First-principles data

Calculations on monoclinic WSnO₄ (C2/c) with r²SCAN with the gap of HSE06, with independent particles yield a highest principal refractive index at 450 nm of 2.61.